Simulation summary

We ran MACE-MPA-0 (machine-learned potential) on tetragonal Sr₄MgO₅ (space group I4/m) and found that its shear modulus (Hill average) is 58.10 GPa, its Young's modulus (Hill average) is 142.2 GPa, its elastic constant C11 is 164.7 GPa, its elastic constant C12 is 52.35 GPa, its elastic constant C13 is 42.23 GPa and its elastic constant C33 is 169.7 GPa.
When hexagonal ordered SrZnGe₀.₅Sn₀.₅ (space group P6̄m2) is calculated with HSE12s (remark: without LO-TO splitting), the highest zone-center phonon is 213 cm-1.
We ran r2SCAN shifted to the HSE06 gap on monoclinic Ca₂AgNpO₆ (space group C2/m) and found that its refractive index at 589 nm (at 9° from c) is 2.81, its refractive index at 589 nm (nearly perpendicular to the ac plane) is 2.33 and its refractive index at 589 nm (perpendicular to the bc plane) is 2.11.
Experimentally, La2S3 (phase not stated) has a cohesive energy of 6.04 eV per atom (heats of formation) and a density of 4.92 g/cm³ (293 K). When cubic La₂S₃ (space group Ia3̄) is calculated with r2SCAN+rVV10, the energy above hull is 73 meV/atom, the cohesive energy is 6.00 eV/atom and the density is 4.13 g/cm³.